Within PET-OMAD-S (machine-learned potential), rutile HfO<sub>2</sub> is found to have a unit-cell volume of 74.25 Å³ and a number of atoms in the cell of 6.
rhombohedral gallium aluminum nitride (GaAl<sub>2</sub>N<sub>3</sub>) in R3 was studied in PBE, where its volume of the conventional unit cell (hexagonal axes, Z = 6) equals 396.3 Å³ and its volume per atom equals 11.01 Å³.
orthorhombic strontium cadmium copper oxide (SrCdCu<sub>4</sub>O<sub>6</sub>) in Pmm2 was studied in r2SCAN+D3(BJ), where its cell volume (12 atoms) equals 147.2 Å³.
Within r2SCAN, monoclinic calcium lead tin sulfide (Ca<sub>2</sub>PbSnS<sub>4</sub>) in P2/m is found to have a volume of the unit cell (8 atoms) of 197.2 Å³.
orthorhombic Zn<sub>4</sub>SeTe<sub>3</sub> in Pmm2 was studied in r2SCAN+D4, where its unit cell volume equals 213.6 Å³, its number of atoms in the cell equals 8 and its volume per atom equals 26.70 Å³.
Within HSE06+D3, tetragonal magnesium mercury zinc selenide (MgHgZn<sub>2</sub>Se<sub>4</sub>) in I-4 is found to have a unit cell volume of 388.6 Å³, a number of formula units Z of 2 and a volume per atom of 24.29 Å³.
Within r2SCAN, triclinic gallium tin bismuth arsenide (Ga<sub>2</sub>Sn<sub>4</sub>BiAs) in P1 is found to have a unit-cell volume of 502.2 Å³ and a number of formula units Z of 2.
Fe3Co4Mn3 in P3m1 was studied in r2SCAN, where its cell volume V equals 123.8 Å³, its number of atoms in the cell equals 10 and its volume per atom equals 12.38 Å³.